First-principles data

According to r2SCAN, red lead (Pb3O4) in P4_2/mbc, No. 135 has a vibrational contribution to the entropy at 50 K of 37.1 J/(mol K), a vibrational contribution to the entropy at 100 K of 84.0 J/(mol K), a vibrational contribution to the entropy at 200 K of 158.2 J/(mol K), a vibrational contribution to the entropy at 298 K of 214.2 J/(mol K), a vibrational contribution to the entropy at 600 K of 325.5 J/(mol K) and a vibrational contribution to the entropy at 1000 K of 412.3 J/(mol K). As measured, it has a standard entropy of 212 J/(mol K) (298 K).
According to r2SCAN, CuGeAsS in R3m has a vibrational contribution to the entropy at 50 K of 14.4 J/(mol K), a vibrational contribution to the entropy at 100 K of 43.2 J/(mol K), a vibrational contribution to the entropy at 200 K of 92.4 J/(mol K), a vibrational contribution to the entropy at 298 K of 127.6 J/(mol K), a vibrational contribution to the entropy at 600 K of 194.4 J/(mol K) and a vibrational contribution to the entropy at 1000 K of 244.4 J/(mol K).
At the r2SCAN level, BaCa2RhO5 in Immm, No. 71 shows a vibrational contribution to the entropy at 50 K of 12.6 J/(mol K), a vibrational contribution to the entropy at 100 K of 50.4 J/(mol K), a vibrational contribution to the entropy at 200 K of 134.1 J/(mol K), a vibrational contribution to the entropy at 298 K of 202.5 J/(mol K), a vibrational contribution to the entropy at 600 K of 342.9 J/(mol K) and a vibrational contribution to the entropy at 1000 K of 453.6 J/(mol K).
At the r²SCAN+rVV10 level, YInSe2 in R3m, No. 160 shows a vibrational contribution to the entropy at 50 K of 36.8 J/(mol K), a vibrational contribution to the entropy at 100 K of 82.4 J/(mol K), a vibrational contribution to the entropy at 200 K of 143.6 J/(mol K), a vibrational contribution to the entropy at 298 K of 181.6 J/(mol K), a vibrational contribution to the entropy at 600 K of 250.4 J/(mol K) and a vibrational contribution to the entropy at 1000 K of 301.2 J/(mol K).
At the r2SCAN level, cubic yttrium oxyfluoride (YOF) in F-43m, No. 216 shows a vibrational contribution to the entropy at 50 K of 2.4 J/(mol K), a vibrational contribution to the entropy at 100 K of 12.3 J/(mol K), a vibrational contribution to the entropy at 200 K of 38.4 J/(mol K), a vibrational contribution to the entropy at 298 K of 60.9 J/(mol K), a vibrational contribution to the entropy at 600 K of 108.0 J/(mol K) and a vibrational contribution to the entropy at 1000 K of 144.9 J/(mol K).
According to r²SCAN+U, MgMn2WO6 in P2_1/c, No. 14 has a vibrational contribution to the entropy at 50 K of 14 J/(mol K), a vibrational contribution to the entropy at 100 K of 52 J/(mol K), a vibrational contribution to the entropy at 200 K of 134 J/(mol K), a vibrational contribution to the entropy at 298 K of 204 J/(mol K), a vibrational contribution to the entropy at 600 K of 355 J/(mol K) and a vibrational contribution to the entropy at 1000 K of 477 J/(mol K).
At the r2SCAN level, K2MgMo2O8·2H2O in P-1 shows a vibrational contribution to the entropy at 50 K of 34 J/(mol K), a vibrational contribution to the entropy at 100 K of 112 J/(mol K), a vibrational contribution to the entropy at 200 K of 255 J/(mol K), a vibrational contribution to the entropy at 298 K of 370 J/(mol K), a vibrational contribution to the entropy at 600 K of 619 J/(mol K) and a vibrational contribution to the entropy at 1000 K of 828 J/(mol K).
At the r²SCAN+U level, Sr4CoNbO8 in Cmmm, No. 65 shows a vibrational contribution to the entropy at 50 K of 18 J/(mol K), a vibrational contribution to the entropy at 100 K of 77 J/(mol K), a vibrational contribution to the entropy at 200 K of 202 J/(mol K), a vibrational contribution to the entropy at 298 K of 305 J/(mol K), a vibrational contribution to the entropy at 600 K of 521 J/(mol K) and a vibrational contribution to the entropy at 1000 K of 692 J/(mol K).
According to r²SCAN+U, BaTiF5 in C2/c has a vibrational contribution to the entropy at 50 K of 28.7 J/(mol K), a vibrational contribution to the entropy at 100 K of 74.2 J/(mol K), a vibrational contribution to the entropy at 200 K of 151.9 J/(mol K), a vibrational contribution to the entropy at 298 K of 209.3 J/(mol K), a vibrational contribution to the entropy at 600 K of 322.0 J/(mol K) and a vibrational contribution to the entropy at 1000 K of 409.5 J/(mol K).
According to r2SCAN, Mn5GaSe8 in F-43m, No. 216 has a vibrational contribution to the entropy at 50 K of 66 J/(mol K), a vibrational contribution to the entropy at 100 K of 193 J/(mol K), a vibrational contribution to the entropy at 200 K of 391 J/(mol K), a vibrational contribution to the entropy at 298 K of 519 J/(mol K), a vibrational contribution to the entropy at 600 K of 759 J/(mol K) and a vibrational contribution to the entropy at 1000 K of 935 J/(mol K).
At the r2SCAN level, MnPt4 in I4/m, No. 87 shows a vibrational contribution to the entropy at 50 K of 25.5 J/(mol K), a vibrational contribution to the entropy at 100 K of 76.5 J/(mol K), a vibrational contribution to the entropy at 200 K of 150.5 J/(mol K), a vibrational contribution to the entropy at 298 K of 198.0 J/(mol K), a vibrational contribution to the entropy at 600 K of 283.5 J/(mol K) and a vibrational contribution to the entropy at 1000 K of 347.0 J/(mol K).
According to r2SCAN, Cu2CdSiSeS3 in Cm has a vibrational contribution to the entropy at 50 K of 34.4 J/(mol K), a vibrational contribution to the entropy at 100 K of 92.0 J/(mol K), a vibrational contribution to the entropy at 200 K of 186.4 J/(mol K), a vibrational contribution to the entropy at 298 K of 254.4 J/(mol K), a vibrational contribution to the entropy at 600 K of 385.6 J/(mol K) and a vibrational contribution to the entropy at 1000 K of 486.4 J/(mol K).
At the r2SCAN level, Cu2BeGeS4 in I-42m, No. 121 shows a vibrational contribution to the entropy at 50 K of 18.4 J/(mol K), a vibrational contribution to the entropy at 100 K of 60.8 J/(mol K), a vibrational contribution to the entropy at 200 K of 143.2 J/(mol K), a vibrational contribution to the entropy at 298 K of 208.0 J/(mol K), a vibrational contribution to the entropy at 600 K of 336.8 J/(mol K) and a vibrational contribution to the entropy at 1000 K of 436.0 J/(mol K).
According to r2SCAN, La2CrO6 in C2/c, No. 15 has a vibrational contribution to the entropy at 50 K of 18.0 J/(mol K), a vibrational contribution to the entropy at 100 K of 61.2 J/(mol K), a vibrational contribution to the entropy at 200 K of 143.1 J/(mol K), a vibrational contribution to the entropy at 298 K of 207.0 J/(mol K), a vibrational contribution to the entropy at 600 K of 342.0 J/(mol K) and a vibrational contribution to the entropy at 1000 K of 450.0 J/(mol K).
According to r²SCAN+rVV10, AlCrS3 in Cmc21 has a vibrational contribution to the entropy at 50 K of 6.0 J/(mol K), a vibrational contribution to the entropy at 100 K of 27.0 J/(mol K), a vibrational contribution to the entropy at 200 K of 75.0 J/(mol K), a vibrational contribution to the entropy at 298 K of 114.0 J/(mol K), a vibrational contribution to the entropy at 600 K of 194.0 J/(mol K) and a vibrational contribution to the entropy at 1000 K of 256.0 J/(mol K).
According to r2SCAN, vanadium(III) sulfide (V2S3) in P-1, No. 2 has a vibrational contribution to the entropy at 50 K of 7.0 J/(mol K), a vibrational contribution to the entropy at 100 K of 30.5 J/(mol K), a vibrational contribution to the entropy at 200 K of 83.0 J/(mol K), a vibrational contribution to the entropy at 298 K of 124.5 J/(mol K), a vibrational contribution to the entropy at 600 K of 206.0 J/(mol K) and a vibrational contribution to the entropy at 1000 K of 268.5 J/(mol K).
According to r²SCAN+U, BaMo3(BO3)4 in C2, No. 5 has a vibrational contribution to the entropy at 50 K of 20 J/(mol K), a vibrational contribution to the entropy at 100 K of 78 J/(mol K), a vibrational contribution to the entropy at 200 K of 208 J/(mol K), a vibrational contribution to the entropy at 298 K of 322 J/(mol K), a vibrational contribution to the entropy at 600 K of 584 J/(mol K) and a vibrational contribution to the entropy at 1000 K of 812 J/(mol K).
According to r²SCAN+rVV10, Ba3AlAs3 in Cmce, No. 64 has a vibrational contribution to the entropy at 50 K of 50.4 J/(mol K), a vibrational contribution to the entropy at 100 K of 125.3 J/(mol K), a vibrational contribution to the entropy at 200 K of 226.8 J/(mol K), a vibrational contribution to the entropy at 298 K of 292.6 J/(mol K), a vibrational contribution to the entropy at 600 K of 411.6 J/(mol K) and a vibrational contribution to the entropy at 1000 K of 500.5 J/(mol K).
At the r²SCAN+U level, CoAuO2 in R-3m, No. 166 shows a vibrational contribution to the entropy at 50 K of 6.4 J/(mol K), a vibrational contribution to the entropy at 100 K of 20.4 J/(mol K), a vibrational contribution to the entropy at 200 K of 49.2 J/(mol K), a vibrational contribution to the entropy at 298 K of 74.8 J/(mol K), a vibrational contribution to the entropy at 600 K of 133.6 J/(mol K) and a vibrational contribution to the entropy at 1000 K of 181.6 J/(mol K).
At the r²SCAN+rVV10 level, TeSe in P1, No. 1 shows a vibrational contribution to the entropy at 50 K of 18.0 J/(mol K), a vibrational contribution to the entropy at 100 K of 41.0 J/(mol K), a vibrational contribution to the entropy at 200 K of 71.6 J/(mol K), a vibrational contribution to the entropy at 298 K of 90.6 J/(mol K), a vibrational contribution to the entropy at 600 K of 125.0 J/(mol K) and a vibrational contribution to the entropy at 1000 K of 150.4 J/(mol K).
At the r²SCAN+rVV10 level, C8H7BrO in Cc shows a vibrational contribution to the entropy at 50 K of 36 J/(mol K), a vibrational contribution to the entropy at 100 K of 78 J/(mol K), a vibrational contribution to the entropy at 200 K of 148 J/(mol K), a vibrational contribution to the entropy at 298 K of 204 J/(mol K), a vibrational contribution to the entropy at 600 K of 354 J/(mol K) and a vibrational contribution to the entropy at 1000 K of 508 J/(mol K).
According to r2SCAN, CaLaGaO4 in Pnma has a vibrational contribution to the entropy at 50 K of 9.8 J/(mol K), a vibrational contribution to the entropy at 100 K of 37.8 J/(mol K), a vibrational contribution to the entropy at 200 K of 99.4 J/(mol K), a vibrational contribution to the entropy at 298 K of 151.2 J/(mol K), a vibrational contribution to the entropy at 600 K of 259.7 J/(mol K) and a vibrational contribution to the entropy at 1000 K of 345.1 J/(mol K).
At the r²SCAN+rVV10 level, ordered In0.5Al0.5Sb in P-4m2, No. 115 shows a vibrational contribution to the entropy at 50 K of 12.8 J/(mol K), a vibrational contribution to the entropy at 100 K of 30.8 J/(mol K), a vibrational contribution to the entropy at 200 K of 57.6 J/(mol K), a vibrational contribution to the entropy at 298 K of 75.8 J/(mol K), a vibrational contribution to the entropy at 600 K of 109.6 J/(mol K) and a vibrational contribution to the entropy at 1000 K of 134.8 J/(mol K).
At the r2SCAN level, double perovskite Ba2ErRuO6 shows a vibrational contribution to the entropy at 50 K of 21 J/(mol K), a vibrational contribution to the entropy at 100 K of 74 J/(mol K), a vibrational contribution to the entropy at 200 K of 171 J/(mol K), a vibrational contribution to the entropy at 298 K of 247 J/(mol K), a vibrational contribution to the entropy at 600 K of 403 J/(mol K) and a vibrational contribution to the entropy at 1000 K of 526 J/(mol K).
According to r2SCAN, GaZrSbO6 in P4_2nm, No. 102 has a vibrational contribution to the entropy at 50 K of 7.2 J/(mol K), a vibrational contribution to the entropy at 100 K of 32.4 J/(mol K), a vibrational contribution to the entropy at 200 K of 97.2 J/(mol K), a vibrational contribution to the entropy at 298 K of 156.6 J/(mol K), a vibrational contribution to the entropy at 600 K of 288.9 J/(mol K) and a vibrational contribution to the entropy at 1000 K of 397.8 J/(mol K).
According to r²SCAN+rVV10, Y2TeS2 in Immm, No. 71 has a vibrational contribution to the entropy at 50 K of 26.0 J/(mol K), a vibrational contribution to the entropy at 100 K of 66.0 J/(mol K), a vibrational contribution to the entropy at 200 K of 131.5 J/(mol K), a vibrational contribution to the entropy at 298 K of 176.5 J/(mol K), a vibrational contribution to the entropy at 600 K of 260.5 J/(mol K) and a vibrational contribution to the entropy at 1000 K of 323.5 J/(mol K).
According to r2SCAN, CaZnZr2N4 in Cmcm, No. 63 has a vibrational contribution to the entropy at 50 K of 11.2 J/(mol K), a vibrational contribution to the entropy at 100 K of 41.6 J/(mol K), a vibrational contribution to the entropy at 200 K of 109.6 J/(mol K), a vibrational contribution to the entropy at 298 K of 166.4 J/(mol K), a vibrational contribution to the entropy at 600 K of 288.8 J/(mol K) and a vibrational contribution to the entropy at 1000 K of 386.4 J/(mol K).
According to r2SCAN, Hf3B4 in Immm, No. 71 has a vibrational contribution to the entropy at 50 K of 6.3 J/(mol K), a vibrational contribution to the entropy at 100 K of 31.5 J/(mol K), a vibrational contribution to the entropy at 200 K of 82.6 J/(mol K), a vibrational contribution to the entropy at 298 K of 127.4 J/(mol K), a vibrational contribution to the entropy at 600 K of 229.6 J/(mol K) and a vibrational contribution to the entropy at 1000 K of 313.6 J/(mol K).
According to r²SCAN+rVV10, Ba2ZnS3 in Pnma has a vibrational contribution to the entropy at 50 K of 25.8 J/(mol K), a vibrational contribution to the entropy at 100 K of 77.4 J/(mol K), a vibrational contribution to the entropy at 200 K of 158.4 J/(mol K), a vibrational contribution to the entropy at 298 K of 213.0 J/(mol K), a vibrational contribution to the entropy at 600 K of 314.4 J/(mol K) and a vibrational contribution to the entropy at 1000 K of 390.0 J/(mol K).
At the r²SCAN+rVV10 level, TlBaAsS4 in P2_1/m, No. 11 shows a vibrational contribution to the entropy at 50 K of 53.9 J/(mol K), a vibrational contribution to the entropy at 100 K of 116.9 J/(mol K), a vibrational contribution to the entropy at 200 K of 208.6 J/(mol K), a vibrational contribution to the entropy at 298 K of 270.2 J/(mol K), a vibrational contribution to the entropy at 600 K of 387.1 J/(mol K) and a vibrational contribution to the entropy at 1000 K of 475.3 J/(mol K).
At the r2SCAN level, AgZnGaF6 in P-31c, No. 163 shows a vibrational contribution to the entropy at 50 K of 30.6 J/(mol K), a vibrational contribution to the entropy at 100 K of 81.0 J/(mol K), a vibrational contribution to the entropy at 200 K of 173.7 J/(mol K), a vibrational contribution to the entropy at 298 K of 244.8 J/(mol K), a vibrational contribution to the entropy at 600 K of 388.8 J/(mol K) and a vibrational contribution to the entropy at 1000 K of 500.4 J/(mol K).
According to r²SCAN+rVV10, C8H16N2O8S2 in P-1 has a vibrational contribution to the entropy at 50 K of 40 J/(mol K), a vibrational contribution to the entropy at 100 K of 126 J/(mol K), a vibrational contribution to the entropy at 200 K of 281 J/(mol K), a vibrational contribution to the entropy at 298 K of 410 J/(mol K), a vibrational contribution to the entropy at 600 K of 731 J/(mol K) and a vibrational contribution to the entropy at 1000 K of 1055 J/(mol K).